Calculated properties

With r2SCAN meta-GGA, we obtain for YScIr2Ge4 in #71 a distance to the convex hull of 0.0 meV atom⁻¹, a cohesive energy (E_coh) of 5.57 eV per atom, a N(EF) of 0.31 per eV per atom, an unrenormalised electronic heat capacity coefficient of 5.84 mJ/(mol K²), a D_calc of 9.20 g/cm^3 and a heat of formation with spin-orbit effects included of -0.827 eV per atom.